Simulation summary

- InAsS2 (C2/m): vdW-DF3-opt1 (remark: doubtful: it includes the strain energy of another functional's geometry) formation enthalpy -0.41 eV/atom
- SrMgTiPt2 (I-4m2): r2SCAN formation enthalpy -0.82 eV/atom
- Pb2Sn2HgS5 (Cm): HSE06 formation enthalpy -0.38 eV/atom
- La3Pt2ZnIn3 (P-62m): r2SCAN formation enthalpy -0.94 eV/atom
- Pd3CuAu2In6 (R-3): PBEsol formation enthalpy -0.29 eV/atom
- LiSrP (P-6m2): rSCAN formation enthalpy -1.06 eV/atom
- TaTiVMo5 (I4mm): optPBE-vdW formation enthalpy -0.12 eV/atom
- WNi5Al4 (P4/mmm): PBEsol formation enthalpy -0.52 eV/atom